Q: What does r²SCAN+rVV10 give for CaSnS2 (calcium tin sulfide) [P21/m]?
A: The mean phonon frequency (Ca) is 181 cm-1, the mean phonon frequency (Sn) is 86 cm-1 and the mean phonon frequency (S) is 201 cm-1.

Task: estimate the r²SCAN result for Nd2Co7B3 (neodymium cobalt boride) [P6/mmm].
Answer: density 8.49 g/cm³

Q: What does GGA-PBEsol give for a (10-10)-oriented film of Hf6CuTe2 (hafnium copper telluride) (roughly 13 angstroms thick, using the ordered phase's crystallographic axes, outermost hafnium atoms replaced by tin)?
A: The mean distance to the nearest neighbour is 2.737 Å, the height between the outermost atoms is 11.44 Å and the distance from a replaced site to the nearest atom of the rest of the film is 2.748 Å.

Task: estimate the r²SCAN+U+rVV10 result for K2LiMnCl6 (potassium lithium manganese chloride) [P-3m1].
Answer: sunlight absorbed by an opaque piece 85 %, daylight through a 10 nm film 96 %, width of hyperbolic range 0.52 eV and mean interband ε2 from 800 to 2500 nm 0.91

Task: estimate the PET-OMat-S (machine-learned potential) result for Cu5Ge (copper germanide) [C2/m].
Answer: lowest optical phonon at the zone centre (negative if imaginary) 106.4 cm⁻¹

Task: estimate the HSE result for a Te(Sb) center in potassium cesium antimonide [Fm-3m] (remark: further charges may be stable).
Answer: transition level above valence band (+1/0) 1.76 eV and transition level below conduction band (+1/0) 0.01 eV

Q: What does r²SCAN give for MgHf2O5 (magnesium hafnium oxide) [Cmcm]?
A: The bulk modulus is 161 GPa.

Task: estimate the r²SCAN result for Rh2CuSi (rhodium copper silicide) [P4/mmm].
Answer: volume 12.6 Å³/atom

Task: estimate the r²SCAN+rVV10 result for C16H14Cl2N2O2 [P-1].
Answer: theoretical least direct gap 2.05 eV

Task: estimate the PBEsol+DMFT result for the Y-Fe-Cd compound Y3Fe2Cd [P4/mmm] (lattice fixed to that of Y3Fe2Zn).
Answer: largest lasting moment of a d shell in the paramagnet 1.013 μB, largest instantaneous moment of a d shell 1.943 μB and mass enhancement of the quasiparticles 1.952

Q: What does HSE give for FeTiO3 [P1]?
A: The sizes of the largest moments within atomic spheres (Fe) is 3.43 μB.
Experimentally, FeTiO3 (ilmenite, R-3) has an ordered moment of 4 μB (for Fe).

Task: estimate the r²SCAN result for AgAlTeSe [Pm].
Answer: density 5.074 g/cm³, mean distance to the nearest neighbour 2.503 Å, lattice constant a 6.043 Å, lattice constant b 4.261 Å, lattice constant c 8.679 Å and β of the conventional cell 90.79 °

Q: What does r²SCAN+rVV10 give for the (0001) surface of PbBi2O4 (lead bismuth oxide) [R-3m]?
A: The surface energy is 0.17 J/m2.

Task: estimate the r²SCAN result for Mg3Ga2S6 [R3].
Answer: refractive indices for light polarised (across c) 2.098 and refractive indices for light polarised (along c) 2.081

Task: estimate the r²SCAN + SOC result for MgMnCr4Se8 (magnesium manganese chromium selenide) [F-43m].
Answer: orbital moments (spins along a, Mn) 0.009 μB and orbital moments (spins along a, Cr) -0.004 μB

Task: estimate the r²SCAN+U result for CsCe(CO3)2 [C2/c].
Answer: formation energy -2.39 eV/atom